Formula & Symmetry & Theory & Remark & Pugh's ratio B/G & v$_{l}$ [km s⁻¹] & Transverse elastic wave velocity v$_{t}$ [km s⁻¹] & Average sound speed v$_{avg}$ [km s⁻¹] & Debye temperature θ$_{D}$ [K] & Lower limit of lattice thermal conductivity [W/(m K)] \\
\hline
AgYTe$_{2}$ & No. 113 & r2SCAN+rVV10 & - & 2.05 & 3.49 & 1.90 & 2.12 & 204 & 0.43 \\
Fe5Ir4 & I4/mmm & DFT-r2SCAN & metallic, and in good metals electrons carry most of the heat & 2.40 & 4.94 & 2.55 & 2.86 & 360 & 1.0 \\
In$_{4}$Rh$_{5}$Fe & No. 123 & DFT-r2SCAN & metallic, and in good metals electrons carry most of the heat & 2.62 & 5.00 & 2.52 & 2.82 & 334 & 0.88 \\
Al$_{6}$PtNi$_{5}$ & No. 65 & DFT-r2SCAN & metallic, and in good metals electrons carry most of the heat & 2.39 & 6.19 & 3.21 & 3.59 & 464 & 1.3 \\
TiTaNi6 & P-6m2 & DFT-r2SCAN & metallic, and in good metals electrons carry most of the heat & 2.34 & 5.92 & 3.09 & 3.45 & 453 & 1.3 \\
Ga$_{3}$Pt$_{4}$Y$_{2}$Ge & No. 115 & DFT-r2SCAN & metallic, and in good metals electrons carry most of the heat & 3.34 & 4.27 & 1.97 & 2.22 & 252 & 0.66 \\
BaSc2Si3O10 & P21/m & DFT-r2SCAN & - & 2.02 & 7.04 & 3.84 & 4.29 & 551 & 1.5 \\
Mg$_{2}$Sr & No. 227 & DFT-r2SCAN & metallic, and in good metals electrons carry most of the heat & 1.58 & 4.55 & 2.67 & 2.96 & 279 & 0.55 \\
Zr$_{2}$HfSe$_{6}$ & No. 162 & r2SCAN+rVV10 & - & 1.43 & 3.33 & 2.00 & 2.21 & 224 & 0.47 \\
Mo$_{5}$V$_{2}$Ti$_{4}$ & No. 2 & DFT-r2SCAN & metallic, and in good metals electrons carry most of the heat & 3.17 & 5.74 & 2.70 & 3.04 & 363 & 1.0 \\
MgZr3Zn4 & I4/mmm & DFT-r2SCAN & metallic, and in good metals electrons carry most of the heat & 2.11 & 5.03 & 2.71 & 3.03 & 345 & 0.85 \\
AgCuS4 & P2/c & DFT-r2SCAN & - & 2.35 & 4.06 & 2.12 & 2.37 & 262 & 0.64 \\